Computed values

| crystal | symmetry | system | theory | result |
|---|---|---|---|---|
| rhombohedral LiPaNSe | #166 | - | r²SCAN | absolute value of the spin moment μ$_S$ at the Pa site (SOC included) 0.40 μB |
| orthorhombic CaZr$_2$TeO$_8$ | #65 | point defect Ni$_{Zr}$ | DD-RSH-CAM | (-/2-) level relative to the valence band maximum 2.32 eV; (-/2-) level's depth below the conduction band minimum 3.14 eV; (2-/4-) level relative to the valence band maximum 4.35 eV; (2-/4-) level's depth below the conduction band minimum 1.11 eV |
| spinel Y2MgS4 | Fd-3m | at 600 K | r²SCAN | phonon frequency at which cumulative κ$_{lat}$ reaches 50% of the total 45 1/cm; phonon frequency at which cumulative κ$_{lat}$ reaches 90% of the total 113 1/cm |
| trigonal BaNbSbO$_6$ | #163 | point defect F$_{O}$, at the allowed chemical potentials that minimize its formation energy | r²SCAN with HSE06 band edges | defect formation energy E^f for a mid-gap Fermi level -0.30 eV |